Computed values

Task: estimate the r²SCAN result for Ba3Y2F12 (barium yttrium fluoride) (P4/mbm, no. 127).
Answer: rms displacement at 298 K (Ba, c) 0.099 Å, rms displacement at 298 K (Ba, perpendicular to c) 0.103 Å, rms displacement at 298 K (Y, c) 0.080 Å, rms displacement at 298 K (Y, perpendicular to c) 0.104 Å, rms displacement at 298 K (F, c) 0.112 Å and rms displacement at 298 K (F, perpendicular to c) 0.135 Å